formula & symmetry & method & remark & result \\
\hline
1T-hafnium diselenide & P$\bar{3}$m1, #164 & r2SCAN + spin-orbit coupling & The undoped crystal's own electrons and holes change the coefficient by 10 μV/K or more up to 10¹⁸ per cm³ at 600 K and up to 10¹⁹ at 900 K, and the second set's often at heavier doping and lower temperature too. Those values hang on the gap, and on giving electrons and holes the same relaxation time. r2SCAN usually makes a gap too narrow. HSE06 gives these bands a gap of 0.96 eV & intrinsic electrical conductivity divided by the relaxation time at 600 K 0.023 ×10¹⁸ per Ω m s; intrinsic electrical conductivity divided by the relaxation time at 900 K 0.35 ×10¹⁸ per Ω m s \\
WP2 & Cmc21 & r2SCAN + spin-orbit coupling & The undoped crystal's own electrons and holes change the coefficient by 10 μV/K or more up to 10²¹ per cm³ at 300 K, up to 10²¹ at 600 K and up to 10²¹ at 900 K, and the second set's often at heavier doping and lower temperature too. Those values hang on the overlap, and on giving electrons and holes the same relaxation time. r2SCAN can close a real gap. HSE06 gives these bands no gap & intrinsic electrical conductivity divided by the relaxation time at 300 K 110 ×10¹⁸ per Ω m s; intrinsic electrical conductivity divided by the relaxation time at 600 K 110 ×10¹⁸ per Ω m s; intrinsic electrical conductivity divided by the relaxation time at 900 K 110 ×10¹⁸ per Ω m s \\
α-TiNI & Pmmn & r2SCAN + spin-orbit coupling & The undoped crystal's own electrons and holes change the coefficient by 10 μV/K or more up to 10¹⁹ per cm³ at 300 K, up to 10²⁰ at 600 K and up to 10²⁰ at 900 K, and the second set's often at heavier doping and lower temperature too. Those values, of which some even have their sign reversed, hang on the gap, and on giving electrons and holes the same relaxation time. r2SCAN usually makes a gap too narrow. HSE06 gives these bands a gap of 0.47 eV & ratio of a-axis electrical conductivity to relaxation time at 300 K without doping 1.4 ×10¹⁸ per Ω m s; ratio of a-axis electrical conductivity to relaxation time at 600 K without doping 4.6 ×10¹⁸ per Ω m s; ratio of a-axis electrical conductivity to relaxation time at 900 K without doping 9.8 ×10¹⁸ per Ω m s; intrinsic σ/τ along b at 300 K 1.7 ×10¹⁸ per Ω m s; intrinsic σ/τ along b at 600 K 3.7 ×10¹⁸ per Ω m s; intrinsic σ/τ along b at 900 K 6.1 ×10¹⁸ per Ω m s \\
orthorhombic CaPt$_3$O$_6$ & Cmmm, #65 & HSE06 + spin-orbit coupling & - & intrinsic electrical conductivity divided by the relaxation time at 600 K 0.0013 ×10¹⁸ per Ω m s; intrinsic electrical conductivity divided by the relaxation time at 900 K 0.054 ×10¹⁸ per Ω m s \\
tetragonal TaO$_2$ (tantalum dioxide) & I4$_1$/a, #88 & HSE06 + spin-orbit coupling & - & ratio of a-axis electrical conductivity to relaxation time at 600 K without doping 0.00048 ×10¹⁸ per Ω m s; ratio of a-axis electrical conductivity to relaxation time at 900 K without doping 0.027 ×10¹⁸ per Ω m s; undoped conductivity σ along lattice vector c divided by scattering time τ at 600 K 0.00038 ×10¹⁸ per Ω m s; undoped conductivity σ along lattice vector c divided by scattering time τ at 900 K 0.020 ×10¹⁸ per Ω m s \\
tetragonal Pt$_5$PbSi & P4/mmm, #123 & HSE06 + spin-orbit coupling & - & ratio of a-axis electrical conductivity to relaxation time at 300 K without doping 110 ×10¹⁸ per Ω m s; ratio of a-axis electrical conductivity to relaxation time at 600 K without doping 110 ×10¹⁸ per Ω m s; ratio of a-axis electrical conductivity to relaxation time at 900 K without doping 120 ×10¹⁸ per Ω m s; undoped conductivity σ along lattice vector c divided by scattering time τ at 300 K 200 ×10¹⁸ per Ω m s; undoped conductivity σ along lattice vector c divided by scattering time τ at 600 K 200 ×10¹⁸ per Ω m s; undoped conductivity σ along lattice vector c divided by scattering time τ at 900 K 210 ×10¹⁸ per Ω m s \\
NaTl-type LiGa & - & r2SCAN + spin-orbit coupling & The undoped crystal's own electrons and holes change the coefficient by 10 μV/K or more up to 10²⁰ per cm³ at 300 K, up to 10²⁰ at 600 K and up to 10²⁰ at 900 K, and the second set's often at heavier doping and lower temperature too. Those values, of which some even have their sign reversed, hang on the overlap, and on giving electrons and holes the same relaxation time. r2SCAN can close a real gap. HSE06 gives these bands no gap & intrinsic electrical conductivity divided by the relaxation time at 300 K 88 ×10¹⁸ per Ω m s; intrinsic electrical conductivity divided by the relaxation time at 600 K 100 ×10¹⁸ per Ω m s; intrinsic electrical conductivity divided by the relaxation time at 900 K 120 ×10¹⁸ per Ω m s \\
CuAu-ordered In$_{0.5}$Al$_{0.5}$As & - & HSE06 + spin-orbit coupling & - & ratio of a-axis electrical conductivity to relaxation time at 900 K without doping 0.00056 ×10¹⁸ per Ω m s; undoped conductivity σ along lattice vector c divided by scattering time τ at 900 K 0.00032 ×10¹⁸ per Ω m s \\